DFT results

Task: estimate the HSE06 hybrid DFT result for Fr₂KLaCl₆ in Fm3̄m.
Answer: calculated band gap 6.22 eV